DFT results

Compound, Space group, Method, Result
F9 Mg1 Na2 Rb3, "P-3m1, #164", r2SCAN, Na-site Vzz -0.27 ×10²¹ V/m²; (Vxx − Vyy)/Vzz at the Na site 0.00; unsigned quadrupole coupling constant (QCC) of Na 0.671 MHz; highest pure quadrupole resonance frequency of sodium 0.336 MHz; Mg-site Vzz -0.13 ×10²¹ V/m²; (Vxx − Vyy)/Vzz at the Mg site 0.00
Ba3Ag2Sn3, Cmcm, r2SCAN, Ag-site Vzz 15.1 ×10²¹ V/m²; (Vxx − Vyy)/Vzz at the Ag site 0.26
Ti2NbNi2Zn2, R-3m, r2SCAN, Zn-site Vzz -4.77 ×10²¹ V/m²; (Vxx − Vyy)/Vzz at the Zn site 0.00; unsigned quadrupole coupling constant (QCC) of Zn 14.1 MHz; highest pure quadrupole resonance frequency of zinc 4.22 MHz
CsAg4Mn3Cl12, R32, r2SCAN+U+rVV10, Cs-site Vzz 7.34 ×10²¹ V/m²; (Vxx − Vyy)/Vzz at the Cs site 0.00; unsigned quadrupole coupling constant (QCC) of Cs 0.609 MHz; highest pure quadrupole resonance frequency of cesium 0.131 MHz; Mn-site Vzz 0.15 ×10²¹ V/m²; (Vxx − Vyy)/Vzz at the Mn site 0.86
Ba2 Ge1 Pd6 Zn1, "C2/m, #12", r2SCAN, Ba-site Vzz 1.85 ×10²¹ V/m²; (Vxx − Vyy)/Vzz at the Ba site 0.88; unsigned quadrupole coupling constant (QCC) of Ba 10.5 MHz; highest pure quadrupole resonance frequency of barium 5.91 MHz; Zn-site Vzz -10.6 ×10²¹ V/m²; (Vxx − Vyy)/Vzz at the Zn site 0.23
Cl5 Gd4 N1, "C2/m, #12", r2SCAN, N-site Vzz 1.43 ×10²¹ V/m²; (Vxx − Vyy)/Vzz at the N site 0.92; unsigned quadrupole coupling constant (QCC) of N 0.708 MHz; highest pure quadrupole resonance frequency of nitrogen 0.694 MHz
C2 Ga1 P1 V4, "P-6m2, #187", r2SCAN, Ga-site Vzz -12.8 ×10²¹ V/m²; (Vxx − Vyy)/Vzz at the Ga site 0.00; unsigned quadrupole coupling constant (QCC) of Ga 52.8 MHz; highest pure quadrupole resonance frequency of gallium 26.4 MHz; C-site Vzz 0.20 ×10²¹ V/m²; (Vxx − Vyy)/Vzz at the C site 0.00
Mo1 Te4 V1, "Cm, #8", r2SCAN+rVV10, V-site Vzz -3.63 ×10²¹ V/m²; (Vxx − Vyy)/Vzz at the V site 0.40; unsigned quadrupole coupling constant (QCC) of V 4.57 MHz; highest pure quadrupole resonance frequency of vanadium 0.963 MHz; Mo-site Vzz -6.73 ×10²¹ V/m²; (Vxx − Vyy)/Vzz at the Mo site 0.97
Sc4SbS2, Cmcm, r2SCAN, Sb-site Vzz -11.5 ×10²¹ V/m²; (Vxx − Vyy)/Vzz at the Sb site 0.76; unsigned quadrupole coupling constant (QCC) of Sb 151 MHz; highest pure quadrupole resonance frequency of antimony 41.5 MHz; S-site Vzz -1.67 ×10²¹ V/m²; (Vxx − Vyy)/Vzz at the S site 0.95
Cr3 S1 Se3, "Cm, #8", r2SCAN, S-site Vzz 2.32 ×10²¹ V/m²; (Vxx − Vyy)/Vzz at the S site 0.26; unsigned quadrupole coupling constant (QCC) of S 3.89 MHz; highest pure quadrupole resonance frequency of sulfur 1.96 MHz
AlGeSe3, P-31m, r2SCAN+rVV10, Al-site Vzz -0.22 ×10²¹ V/m²; (Vxx − Vyy)/Vzz at the Al site 0.00; unsigned quadrupole coupling constant (QCC) of Al 0.788 MHz; highest pure quadrupole resonance frequency of aluminum 0.236 MHz; Ge-site Vzz -7.95 ×10²¹ V/m²; (Vxx − Vyy)/Vzz at the Ge site 0.00
Br4 Cl2 Tl2 V1, "C2/m, #12", r2SCAN+U+rVV10, Br-site Vzz 21.6 ×10²¹ V/m²; (Vxx − Vyy)/Vzz at the Br site 0.08; unsigned quadrupole coupling constant (QCC) of Br 161 MHz; highest pure quadrupole resonance frequency of bromine 80.8 MHz; Cl-site Vzz 8.38 ×10²¹ V/m²; (Vxx − Vyy)/Vzz at the Cl site 0.17
AuSeO3, P-1, r2SCAN+rVV10, Se-site Vzz -36.0 ×10²¹ V/m²; (Vxx − Vyy)/Vzz at the Se site 0.05
Ba3 O12 Sn4 Sr1, "Pmmm, #47", r2SCAN, Sr-site Vzz 0.97 ×10²¹ V/m²; (Vxx − Vyy)/Vzz at the Sr site 0.00; unsigned quadrupole coupling constant (QCC) of Sr 7.16 MHz; highest pure quadrupole resonance frequency of strontium 1.19 MHz
KCoFe2Br8, P1, r2SCAN+U+rVV10, K-site Vzz -1.37 ×10²¹ V/m²; (Vxx − Vyy)/Vzz at the K site 0.30; unsigned quadrupole coupling constant (QCC) of K 1.99 MHz; highest pure quadrupole resonance frequency of potassium 1.01 MHz; Co-site Vzz 7.73 ×10²¹ V/m²; (Vxx − Vyy)/Vzz at the Co site 0.13
stronalsite (Na2SrAl4Si4O16), -, r2SCAN, Na-site Vzz 1.11 ×10²¹ V/m²; (Vxx − Vyy)/Vzz at the Na site 0.65; unsigned quadrupole coupling constant (QCC) of Na 2.79 MHz; highest pure quadrupole resonance frequency of sodium 1.49 MHz; Sr-site Vzz 4.92 ×10²¹ V/m²; (Vxx − Vyy)/Vzz at the Sr site 0.12
TlSn2Cl6, C2/m, r2SCAN+rVV10, Tl-site Vzz 6.32 ×10²¹ V/m²; (Vxx − Vyy)/Vzz at the Tl site 0.38; Sn-site Vzz -7.47 ×10²¹ V/m²; (Vxx − Vyy)/Vzz at the Sn site 0.43
Ag1 Y1 Zn2, "Cmcm, #63", r2SCAN, Y-site Vzz 2.37 ×10²¹ V/m²; (Vxx − Vyy)/Vzz at the Y site 0.32; Ag-site Vzz 6.12 ×10²¹ V/m²; (Vxx − Vyy)/Vzz at the Ag site 0.85; Zn-site Vzz -2.39 ×10²¹ V/m²; (Vxx − Vyy)/Vzz at the Zn site 0.83
Zr3Mn2Al, P4/mmm, r2SCAN, Mn-site Vzz -1.06 ×10²¹ V/m²; (Vxx − Vyy)/Vzz at the Mn site 0.00; unsigned quadrupole coupling constant (QCC) of Mn 8.45 MHz; highest pure quadrupole resonance frequency of manganese 2.54 MHz; Al-site Vzz -2.09 ×10²¹ V/m²; (Vxx − Vyy)/Vzz at the Al site 0.00
Br5 Co1 K2, "I4mm, #107", r2SCAN+U+rVV10, K-site Vzz 0.25 ×10²¹ V/m²; (Vxx − Vyy)/Vzz at the K site 0.17; unsigned quadrupole coupling constant (QCC) of K 0.358 MHz; highest pure quadrupole resonance frequency of potassium 0.180 MHz; Co-site Vzz -6.72 ×10²¹ V/m²; (Vxx − Vyy)/Vzz at the Co site 0.98
Cu2 Ga1 Zr2, "P4/mbm, #127", r2SCAN, Zr-site Vzz -8.63 ×10²¹ V/m²; (Vxx − Vyy)/Vzz at the Zr site 0.42; unsigned quadrupole coupling constant (QCC) of Zr 36.7 MHz; highest pure quadrupole resonance frequency of zirconium 10.7 MHz; Cu-site Vzz -1.76 ×10²¹ V/m²; (Vxx − Vyy)/Vzz at the Cu site 0.93
Ba2 Ga3 Ge4 Pd1, "P-4m2, #115", r2SCAN, Ba-site Vzz -3.38 ×10²¹ V/m²; (Vxx − Vyy)/Vzz at the Ba site 0.46; unsigned quadrupole coupling constant (QCC) of Ba 19.3 MHz; highest pure quadrupole resonance frequency of barium 9.96 MHz; Pd-site Vzz -2.52 ×10²¹ V/m²; (Vxx − Vyy)/Vzz at the Pd site 0.00
B1 Li3 O7 Si1 Sn1, "P2_1/m, #11", r2SCAN, Sn-site Vzz 5.71 ×10²¹ V/m²; (Vxx − Vyy)/Vzz at the Sn site 0.27; Si-site Vzz -1.02 ×10²¹ V/m²; (Vxx − Vyy)/Vzz at the Si site 0.43; B-site Vzz 2.66 ×10²¹ V/m²; (Vxx − Vyy)/Vzz at the B site 0.34
Y2Rh6BC, Fm-3m, r2SCAN, Y-site Vzz 0.00 ×10²¹ V/m²; Rh-site Vzz -1.49 ×10²¹ V/m²; (Vxx − Vyy)/Vzz at the Rh site 0.00; B-site Vzz 0.00 ×10²¹ V/m²; C-site Vzz 0.00 ×10²¹ V/m²